- monoclinic Hf3ZrTaS6Se4 in No. 8: rev-vdW-DF2 volume of the unit cell 678.1 Å³, number of atoms in the cell 30
- tetragonal RuRh3 in No. 123: r²SCAN volume of the unit cell (4 atoms) 54.64 Å³, volume per atom 13.66 Å³
- tetragonal SnGeO4 in No. 113: r²SCAN volume of the unit cell 127.9 Å³, number of formula units Z 2, volume per atom 10.65 Å³
- rhombohedral BaSrSbI in No. 160: r2SCAN+rVV10+SOC volume of the unit cell (hexagonal axes, 12 atoms) 506.2 Å³
- rhombohedral In2Al3N3P2 in No. 160: GGA-PBEsol volume of the unit cell (hexagonal axes) 475.5 Å³, number of atoms in the cell 30
- rhombohedral ordered In0.6Al0.4Sb0.4As0.6 in No. 160: GGA-PBEsol volume of the unit cell (hexagonal axes) 854.8 Å³, number of atoms in the cell 30
- orthorhombic MgYGaSn in No. 47: MACE-MPA-0 (machine-learned potential) volume of the unit cell (Z = 1) 90.91 Å³, volume per atom 22.73 Å³
- cubic ZrCo2 in No. 227: DFT-LDA volume of the unit cell (Z = 8) 306.2 Å³
- rhombohedral La6MoO12 in No. 148: r²SCAN volume of the unit cell (hexagonal axes, 57 atoms) 910.9 Å³
- PbTiBr6 in R3: PBE+D3(BJ) volume of the unit cell (hexagonal axes) 762.3 Å³, number of atoms in the cell 24, volume per atom 31.76 Å³
- cubic Sc2CdS4 in No. 227: PET-OMat-S (machine-learned potential) volume of the unit cell (56 atoms) 1271 Å³
- orthorhombic Mo2RhPt in No. 65: rev-vdW-DF2 volume of the unit cell 118.7 Å³, number of formula units Z 2